Computed values

Crystal & Symmetry & Method & Remark & Lowest plasmon excitation energy (polarization-averaged or polarized along the best-conducting direction) [eV] \\
\hline
PtAuTe$_{4}$ & C2/m, no. 12 & r2SCAN+rVV10, for the best-conducting or the mean polarisation & above a zero of ε1 at 7.88 eV that is too damped to count & 18.10 \\
TiSi2-type titanium digermanide & - & r2SCAN, for the best-conducting or the mean polarisation & above a zero of ε1 at 1.09 eV that is too damped to count & 18.23 \\
LiLa$_{3}$Se$_{4}$ & Cmmm, no. 65 & r2SCAN+rVV10, for the best-conducting or the mean polarisation & - & 1.57 \\
Zr2CuGeSi3 & Cmcm & r2SCAN, for the best-conducting or the mean polarisation & above a zero of ε1 at 0.60 eV that is too damped to count & 18.01 \\
Sc$_{5}$AsSe$_{5}$ & C2/m, no. 12 & r2SCAN, for the best-conducting or the mean polarisation & - & 1.31 \\
Y5Ge3C & P63/mcm & r2SCAN, for the best-conducting or the mean polarisation & above a zero of ε1 at 0.72 eV that is too damped to count & 14.92 \\
rocksalt scandium arsenide & - & r2SCAN, for the best-conducting or the mean polarisation & - & 0.63 \\
La$_{4}$IrO$_{7}$ & C2/m, no. 12 & r2SCAN, for the best-conducting or the mean polarisation & - & 1.54 \\